Computed values

| crystal | space group | case | functional | lattice specific heat C$_v$ at 298 K (harmonic phonons, ML potential) [J/(mol K)] |
|---|---|---|---|---|
| BNTh | Cmcm, orthorhombic | element: B | PET-MAD, harmonic, at constant volume, on a structure that the potential relaxed and DFT didn't | 55.2 |